Computed values

Within r²SCAN shifted to the HSE06 gap, GdTiSbO6 in P312 is found to have a refractive index at long wavelengths of 2.01, an electronic permittivity of 4.06, a refractive index at 589 nm of 2.06, a birefringence at long wavelengths of 0.086, a birefringence at 589 nm of 0.093 and a Abbe number of 31.
Within r²SCAN shifted to the HSE06 gap, triclinic PdSi3P2 in P1 is found to have a refractive index at long wavelengths of 4.36, an electronic permittivity of 19.0, a refractive index at 589 nm of 4.83, a birefringence at long wavelengths of 0.346, a birefringence at 589 nm of 0.801 and an onset of direct absorption at 1 per μm of 1.08 eV.